First-principles data

Formula  Symmetry  Theory  Result
In4S5Te  C2/m, monoclinic  GGA-PBEsol  conventional cell volume 483.5 Å³; number of formula units Z 2
Tl3VO4  R3m  GGA-PBE  conventional cell volume (hexagonal axes, 24 atoms) 505.4 Å³
LiMn5Au3  C2, monoclinic  r²SCAN  conventional cell volume 559.8 Å³; number of formula units Z 4
PdPtNi2Sn4  P4mm  GGA-PBEsol  conventional cell volume (8 atoms) 141.0 Å³; volume per atom 17.63 Å³
Sn3S2Te  P-3m1, trigonal  PET-MAD-S 1.6 (machine-learned potential)  conventional cell volume (6 atoms) 162.9 Å³
BaLa3O3  Pm-3m, cubic  r²SCAN  conventional cell volume 147.1 Å³; number of atoms in the cell 7; volume per atom 21.02 Å³
Sn3Ge4Si5  P3m1  GGA-PBE  conventional cell volume (Z = 1) 304.3 Å³; volume per atom 25.35 Å³
marcasite FeS2  Pnnm  PET-MAD-S 1.6 (machine-learned potential)  conventional cell volume 80.79 Å³; number of atoms in the cell 6